Compound, Space group, Case, Method, Remark, Result
MgSn5N4, P3m1, -, r²SCAN+rVV10, -, magnetic moment per atom 0.00 Bohr magnetons per atom
Na4P4O12·4H2O, "P-1, triclinic", p-type carriers, r²SCAN + SOC, "The holes are so heavy that they may hop rather than move in bands, which the calculation assumes", Seebeck coefficient S at T = 600 K and doping concentration 1e+18 cm⁻³ 787 μV/K; Seebeck coefficient S at T = 600 K and doping concentration 1e+19 cm⁻³ 589 μV/K; Seebeck coefficient S at T = 600 K and doping concentration 1e+20 cm⁻³ 390 μV/K; Seebeck coefficient S at T = 600 K and doping concentration 1e+21 cm⁻³ 190 μV/K
monoclinic BaBiO3, "C2/m, monoclinic", mobile electrons, HSE06 + SOC, -, highest power factor normalised by the relaxation time at room temperature with a Seebeck coefficient of magnitude no less than 100 microvolts per K 4.2 ×10¹⁰ W/(m K² s); highest power factor normalised by the relaxation time at 600 K with a Seebeck coefficient of magnitude no less than 100 microvolts per K 20 ×10¹⁰ W/(m K² s)
InW4Se8, F-43m, -, r2SCAN, -, electron density-of-states effective mass 3.5 mₑ; effective conduction band density of states (300 K) 1.6e+20 cm^-3; E(next same-spin CB) − E(lowest CB) 0.72 eV; energy separation to the opposite-spin conduction band minimum 0.75 eV; effective hole mass 9.3 mₑ; density of states effective mass of holes 8.0 mₑ
PdRhV2, "P4/mmm, tetragonal", -, r²SCAN + SOC, -, MAE per unit volume 0.33 MJ/m³; magnetocrystalline energy 0.057 meV per magnetic atom
PdZr5, "P4/mmm, tetragonal", -, r2SCAN, -, optical reflectivity R at 450 nm 54 %; optical reflectivity R at 550 nm 59 %; optical reflectivity R at 633 nm 62 %; optical reflectivity R at 650 nm 63 %
YNiO3, Pnma, "j: 0.3, double counting: following, bands: pbesol, kelvin: 600", "PBEsol+DMFT at 600 K with J = 0.3 eV, paramagnetic", -, "DMFT gap in the paramagnetic phase 0.0 eV; maximum persistent local moment μ_loc (one Cartesian component, paramagnetic DMFT) 1.02 μB; maximum DMFT instantaneous local moment √⟨m_z²⟩ 1.43 μB"
Cl6Fr2Ru, "Fm-3m, cubic", -, r²SCAN+rVV10, -, saturation magnetization 0.086 T
NbIrZn2, F-43m, -, r2SCAN, -, formation energy per atom -0.36 eV per atom
CaCd3La2, "P4/mmm, tetragonal", -, HSE06, -, lowest optical-branch frequency at the BZ center (negative for an imaginary mode) 57.42 cm⁻¹
Cr0.5Nb1.5GaC, P63/mmc, random alloy, r2SCAN, -, formation energy per atom -0.44 eV per atom
Ba3Nb2O9Y, "P-3m1, trigonal", -, HSE06, -, calculated band gap 0.00 eV
AgYZn3, "Cmcm, orthorhombic", -, r2SCAN, -, elastic stiffness C11 118 GPa; elastic stiffness C12 74.9 GPa; elastic stiffness C13 69.6 GPa; elastic stiffness C22 118 GPa; elastic stiffness C23 67.4 GPa; elastic stiffness C33 117 GPa
Rb2NiCl5, I4mm, -, r²SCAN+U+rVV10, -, volume per atom 28.4 Å3/atom
Ba2Mg3Si4, C2/m, -, r2SCAN, -, formation energy per atom -0.41 eV per atom
RbSe3SiTl, "C2/m, monoclinic", -, r²SCAN+rVV10, -, average partial charge on rubidium by Bader partitioning 0.82 e; average partial charge on thallium by Bader partitioning 0.55 e; average partial charge on silicon by Bader partitioning 2.21 e; average partial charge on selenium by Bader partitioning -1.20 e
CoGaZr4, "P4/mcc, tetragonal", -, HSE12s, -, calculated band gap 0.00 eV
GaNi2S3 (010) surface, "Cc, monoclinic", 16.2 Å thick film, vdW-DF3-opt2, -, mean density of states in a window of roughly ±0.2 eV centred on EF 0.771 states/eV per atom
ilmenite-type ZnSiO3, R-3, "Ge substituting for Si, 25% Ge", HSE06, -, a 4.801 Å; unit-cell parameter c 13.83 Å; average nearest-neighbor distance at the 6-coordinate dopant site 1.875 Å; volumetric strain based on volume per atom 2.567 %
AlMg3Te4, "P2/m, monoclinic", start: r²SCAN, G0W0 from r²SCAN, -, "min. Eg^dir (G0W0, r2SCAN start) 3.06 eV; ΔEg (direct minus fundamental, G0W0 from r²SCAN) 0.10 eV"
InMgPtRh, "F-43m, cubic", -, PBEsol, -, lowest optical-branch frequency at the BZ center (negative for an imaginary mode) 122.6 cm⁻¹
F4La2O2Sr, "I4/mmm, tetragonal", -, EV93, -, calculated band gap 3.28 eV
Ga3La4Si5, "Cm, monoclinic", fixed Sc4Ga3Si5 cell, r2SCAN, -, mean density of states in a window of roughly ±0.4 eV centred on EF 0.522 states/eV per atom
GeSi5, "Imm2, orthorhombic", uniaxial strain ε = +2% along [001], sX-LDA, -, calculated smallest valence-to-conduction band gap at the same k-point 1.351 eV